DFT results

Calculations on mobile electrons in CaZnPb [No. 186] with r2SCAN + SOC (remark: The undoped crystal's own electrons and holes change the coefficient by 10 μV/K or more up to 10²¹ per cm³ at 300 K, up to 10²¹ at 600 K and up to 10²¹ at 900 K, and the second set's often at heavier doping and lower temperature too. Those values hang on the overlap, and on giving electrons and holes the same relaxation time. r2SCAN can close a real gap. HSE06 gives these bands no gap) yield a Seebeck coefficient at 300 K (doping 1e+18 per cm³) of -30 μV/K, a Seebeck coefficient at 300 K (doping 1e+19 per cm³) of -31 μV/K, a Seebeck coefficient at 300 K (doping 1e+20 per cm³) of -32 μV/K and a Seebeck coefficient at 300 K (doping 1e+21 per cm³) of -28 μV/K.
With r2SCAN+rVV10, we obtain for the (10-10) surface plane of La<sub>5</sub>Sb<sub>3</sub> [No. 193] a work function of 3.47 eV.
With r2SCAN with HSE06 band edges, we obtain for Pb<sub>Sn</sub> in rutile SnO<sub>2</sub> (optimal growth conditions for forming the defect) a formation energy with Fermi level in mid gap of 1.01 eV.
Calculations on C<sub>18</sub>H<sub>18</sub>O<sub>2</sub> [No. 2] with r2SCAN+rVV10 yield a nearest neighbours (C–H) of 1.08 Å, a nearest neighbours (C–O) of 1.22 Å and a nearest neighbours (C–C) of 1.39 Å.